Task: estimate the DFT-r2SCAN result for Cr5B3 [I4/mcm].
Answer: cell volume 288.6 Å³ and number of formula units Z 4

Task: estimate the DFT-r2SCAN result for Y2Fe2In [Cmmm].
Answer: cell volume (10 atoms) 207.2 Å³ and volume per atom 20.72 Å³

Task: estimate the DFT-r2SCAN result for tetragonal Pd5AgP [P4/mmm].
Answer: cell volume (Z = 1) 106.9 Å³ and volume per atom 15.27 Å³

Q: What does MACE-MPA-0 (machine-learned potential) give for Ti4WCo [Cmmm]?
A: The cell volume is 183.4 Å³ and the number of formula units Z is 2.

Task: estimate the DFT-HSE06 result for hexagonal NbRuSi [P-6m2].
Answer: cell volume 43.70 Å³ and number of formula units Z 1

Task: estimate the GFN1-xTB (tight binding) result for V4C3 [Cmmm].
Answer: cell volume 135.8 Å³ and number of formula units Z 2

Q: What does DFT-r2SCAN give for orthorhombic SrY3In2 [Pmc21]?
A: The cell volume is 361.6 Å³ and the number of formula units Z is 2.

Q: What does vdW-DF-C09 give for SrAg2Se2 [P-3m1]?
A: The cell volume is 120.7 Å³ and the number of atoms in the cell is 5.

Task: estimate the DFT-PBEsol result for rhombohedral Mg2SeTe [R3m].
Answer: cell volume (hexagonal axes) 354.8 Å³, number of formula units Z 3 and volume per atom 29.56 Å³

Task: estimate the r2SCANh result for Ca2Nb2O7 [P21].
Answer: cell volume 556.2 Å³ and number of formula units Z 4

Task: estimate the DFT-HSE06 result for monoclinic InGaAlP3 [Cc].
Answer: cell volume 529.1 Å³ and number of atoms in the cell 24

Q: What does DFT-r2SCAN give for Na2CrSe2 [C2/m]?
A: The cell volume is 245.4 Å³ and the number of formula units Z is 2.